Simulation summary

Q: What does PBE give for BaPbV2O6 [Fm-3m]?
A: The volume of the conventional unit cell (40 atoms) is 484.0 Å³ and the volume per atom is 12.10 Å³.

Q: What does r2SCAN give for hexagonal Mg3BiPAs2 [No. 187]?
A: The volume of the conventional unit cell (Z = 1) is 206.5 Å³.

Q: What does PBE give for orthorhombic InGaSbAs [No. 24]?
A: The volume of the conventional unit cell is 475.6 Å³ and the number of formula units Z is 4.

Q: What does PET-MAD-S 1.6 (machine-learned potential) give for tetragonal lead tin selenide Pb4SnSe5 [No. 139]?
A: The volume of the conventional unit cell is 583.5 Å³ and the number of atoms in the cell is 20.

Task: estimate the SOGGA result for trigonal Cd5SnS4Se2 [No. 164].
Answer: volume of the conventional unit cell 251.0 Å³ and number of atoms in the cell 12

Q: What does GFN1-xTB (tight binding) give for GaP [P42/mnm]?
A: The volume of the conventional unit cell (8 atoms) is 189.5 Å³ and the volume per atom is 23.69 Å³.

Task: estimate the r2SCAN+U result for braunite Mn7SiO12.
Answer: volume of the conventional unit cell 1682 Å³ and number of atoms in the cell 160

Task: estimate the PBEsol result for monoclinic MgCdZnTeSe2 [No. 6].
Answer: volume of the conventional unit cell 329.7 Å³ and number of atoms in the cell 12

Q: What does r2SCAN give for rhombohedral molybdenum gallium carbide Mo2GaC [No. 160]?
A: The volume of the conventional unit cell (hexagonal axes, Z = 3) is 157.7 Å³ and the volume per atom is 13.14 Å³.

Q: What does PBE give for rock-salt indium mononitride?
A: The volume of the conventional unit cell is 103.6 Å³ and the number of formula units Z is 4.

Q: What does PBEsol give for rhombohedral LuOF (lutetium oxide fluoride) [No. 166]?
A: The volume of the conventional unit cell (hexagonal axes) is 222.0 Å³, the number of atoms in the cell is 18 and the volume per atom is 12.33 Å³.

Q: What does PBEsol give for Au3Sn [Pmmn]?
A: The volume of the conventional unit cell (8 atoms) is 148.2 Å³ and the volume per atom is 18.52 Å³.

Q: What does PBEsol+D3(BJ) give for tetragonal strontium magnesium antimonide SrMg2Sb2 [No. 139]?
A: The volume of the conventional unit cell (10 atoms) is 269.6 Å³.

Task: estimate the r2SCAN result for orthorhombic Nb3Ta2W3 intermetallic [No. 71].
Answer: volume of the conventional unit cell 273.9 Å³, number of atoms in the cell 16 and volume per atom 17.12 Å³

Q: What does r2SCAN give for orthorhombic titanium tantalum silicide Ti2TaSi3 [No. 65]?
A: The volume of the conventional unit cell is 179.0 Å³ and the number of atoms in the cell is 12.

Task: estimate the r2SCAN+D3(BJ)-ATM+SOC result for tetragonal BaZn3Ga intermetallic [No. 107].
Answer: volume of the conventional unit cell 215.4 Å³ and number of formula units Z 2

Q: What does TPSS give for YAlO3 [R3m]?
A: The volume of the conventional unit cell (hexagonal axes) is 151.5 Å³ and the number of formula units Z is 3.

Q: What does PBEsol give for hexagonal cadmium monosulfide?
A: The volume of the conventional unit cell (4 atoms) is 98.47 Å³ and the volume per atom is 24.62 Å³.

Task: estimate the PET-OMat-S (machine-learned potential) result for trigonal indium gallium phosphide InGa2P3 [No. 156].
Answer: volume of the conventional unit cell (Z = 1) 136.2 Å³ and volume per atom 22.70 Å³

Task: estimate the r2SCAN result for orthorhombic Mg3Au2Zn2 intermetallic [No. 65].
Answer: volume of the conventional unit cell (Z = 2) 239.5 Å³

Task: estimate the r2SCAN result for cubic Ti2MnAl intermetallic [No. 225].
Answer: volume of the conventional unit cell (16 atoms) 233.0 Å³

Task: estimate the optB88-vdW result for orthorhombic HfCl2 (hafnium(II) chloride) [No. 42].
Answer: volume of the conventional unit cell (12 atoms) 252.3 Å³

Task: estimate the PET-OMat-S (machine-learned potential) result for Zr4RuAu [P4/mmm].
Answer: volume of the conventional unit cell (6 atoms) 121.5 Å³

Task: estimate the r2SCAN result for Sc4AuZn3 [P4/mmm].
Answer: volume of the conventional unit cell (Z = 1) 149.1 Å³